DFT results

Crystal	Space group	Functional	Remark	Total spin moment per formula unit [μB]
Zr5Co2In4	Pbam	r²SCAN	-	0.00
MnCo3Na3O8	R-3m, #166	r²SCAN+U	-	0.00
Sn4ZnPt5Pd4Sc5	R3m, #160	r²SCAN	-	0.00
NiCeC2	Amm2, #38	revPBE	in its own antiferromagnetic order	0.00
MoCuBa2O6	Cmc21, #36	r²SCAN+U	the magnetic order is undecided	1.0
AlNi2Dy2	Immm, #71	r²SCAN	4f moments left out	0.00
Sc2GeTe4	C2/m, #12	GGA-PBEsol	-	0.00
NaPH2	Cmcm, #63	r²SCAN	-	0.00
InNb6O11B2	P-3m1, #164	r²SCAN	-	0.00
OsO2	P42/mnm	optB86b-vdW	-	0.00
Ga5Co2V	P42/m, #84	r²SCAN	-	0.00
Ga2NiO4	Cm, #8	r²SCAN+U	-	0.00
antiperovskite SnY3C	-	r²SCAN+rVV10	-	0.00
BaCa3Ti4O12	Pm	r²SCAN+rVV10	-	0.00
LuCoO3	P63cm	r²SCAN+U	the magnetic order is undecided	0.00
Co2GeSi	P21/m, #11	optB86b-vdW	-	0.20